| crystal | symmetry | observed | theory | result |
|---|---|---|---|---|
| CrGe4 | Pmma | - | r²SCAN | ρ_calc 5.46 g cm⁻³; signed distance to the hull of all other phases (positive above) 57 meV/atom; E_coh per atom 3.75 eV/atom; DOS(EF) 0.11 per eV per atom |
| rhombohedral Pd3Te8 | R-3m, no. 166 | - | r²SCAN | ρ_calc 7.78 g cm⁻³; signed distance to the hull of all other phases (positive above) 48 meV/atom; E_coh per atom 2.99 eV/atom; DOS(EF) 0.52 per eV per atom |
| BaAg2SiSe4 | I-42m | density 5.631 g/cm³ (tetragonal, calculated from X-ray cell) | r2SCAN+rVV10 | ρ_calc 5.63 g cm⁻³ |
| cubic Y12MgFe6 | Im-3, no. 204 | - | r²SCAN | ρ_calc 4.90 g cm⁻³ |
| monoclinic Ti4O3N2 | C2, no. 5 | - | r²SCAN | ρ_calc 4.88 g cm⁻³; signed distance to the hull of all other phases (positive above) 14 meV/atom; E_coh per atom 6.70 eV/atom; DOS(EF) 0.29 per eV per atom |
| BaY2WTe6 | P-1 | - | r²SCAN | ρ_calc 5.72 g cm⁻³; signed distance to the hull of all other phases (positive above) 81 meV/atom; E_coh per atom 4.44 eV/atom; DOS(EF) 0.07 per eV per atom |
| orthorhombic CrIr2 | Cmcm, no. 63 | - | r²SCAN | ρ_calc 17.69 g cm⁻³; E_coh per atom 6.08 eV/atom; DOS(EF) 0.385 per eV per atom |
| trigonal NdAlTeO6 | P-31c, no. 163 | - | r²SCAN | ρ_calc 5.78 g cm⁻³; signed distance to the hull of all other phases (positive above) -15 meV/atom |
| orthorhombic RbGaC9Te2 | Fmmm, no. 69 | - | r2SCAN+rVV10 | ρ_calc 3.58 g cm⁻³; signed distance to the hull of all other phases (positive above) 57 meV/atom; E_coh per atom 6.22 eV/atom; DOS(EF) 0.02 per eV per atom |
| monoclinic RbBSe3 | P21/c, no. 14 | - | r²SCAN | ρ_calc 4.00 g cm⁻³; signed distance to the hull of all other phases (positive above) -1 meV/atom; E_coh per atom 3.57 eV/atom |
| tetragonal AgScZr2 | P4mm, no. 99 | - | r²SCAN | ρ_calc 6.405 g cm⁻³; mean NN distance 3.031 Å; lattice constant a 3.228 Å; unit-cell edge length c 8.341 Å; mean distance d_avg of the 12 nearest atoms from the Ag site 3.078 Å |
| trigonal Ge2Te3 | P-31m, no. 162 | - | r2SCAN+rVV10 | ρ_calc 5.95 g cm⁻³; signed distance to the hull of all other phases (positive above) 19 meV/atom; E_coh per atom 3.16 eV/atom; DOS(EF) 0.39 per eV per atom |
| orthorhombic BiGaO3 | Pbcm, no. 57 | - | r2SCAN+U+rVV10 | ρ_calc 7.62 g cm⁻³ |
| UAu2Si2 | I4/mmm | - | r²SCAN | ρ_calc 12.2 g cm⁻³ |
| orthorhombic LiAlTi2V2O8 | C2221, no. 20 | - | r2SCAN+U | ρ_calc 4.14 g cm⁻³ |
| monoclinic cadmium sulphite | P21/c, no. 14 | - | r²SCAN | ρ_calc 4.61 g cm⁻³; signed distance to the hull of all other phases (positive above) 106 meV/atom; E_coh per atom 3.86 eV/atom |